In2Au2Al3Sb7 in R3m; DFT (PBEsol); unit cell volume (hexagonal axes) 1278 Å³; number of atoms in the cell 42
monoclinic Ir4Ga4AlB in C2/m; BEEF-vdW; unit cell volume 301.8 Å³; number of formula units Z 2